Crystal	Symmetry	Case	Functional	Result
Ga2S2Te	I41md	-	hybrid DFT (HSE06)	calculated min. direct gap 3.188 eV
tetragonal AuZnAgSiTe4	No. 82	-	DFT (r2SCAN)	D_calc 6.38 g/cc; E_hull (compound itself excluded from the hull) 36 meV per atom; E_coh per atom 2.88 eV atom⁻¹
tetragonal Sc2Sr2Sb2S	No. 139	-	r2SCAN+rVV10	on-site magnetic moment m_Sr 0.04 μB; on-site magnetic moment m_Sc 0.29 μB
trigonal Si3C	No. 156	at 9 GPa	DFT (PBEsol)	mean density of states in a window of roughly ±0.4 eV centred on EF 0.301 states/eV per atom
MnFe5Ni2	I4/mmm	-	DFT (PBEsol)	mean density of states in a window of roughly ±0.4 eV centred on EF 1.355 states/eV per atom; spin polarisation in the vicinity of the Fermi level -21.87 %; largest local spin magnetic moment μ_spin 2.449 μB
cubic BiInZr6	No. 200	-	v2-sregTM	mean density of states in a window of roughly ±0.2 eV centred on EF 1.360 states/eV per atom
Ba3Fe3SbSi2O14	P321	-	HSE06, on the structure from r2SCAN+U	optical permittivity ε_opt 3.41
Zr2Sb2O7	C2/c	-	hybrid DFT (HSE06)	calculated band-gap energy 2.88 eV
hexagonal ZnYAs	No. 187	-	PET-OMat-S (machine-learned potential)	lowest zone-center optical phonon frequency (negative if imaginary) -42.62 cm^-1
monoclinic Sn2AuPd8	No. 12	-	DFT (LDA)	mean density of states in a window of roughly ±0.4 eV centred on EF 0.489 states/eV per atom
antifluorite Rh2P	-	-	the relaxation of a second structure type (r2SCAN)	calculated Eg^KS(rutile phase) − Eg^KS(initial phase) 0.00 eV; volume difference of the rutile phase relative to the original structure 11.7 %
Mo12NiSi3	Pmmm	-	DFT (r2SCAN)	R(450 nm) 60 %; R(550 nm) 61 %; R(633 nm) 62 %; R(650 nm) 62 %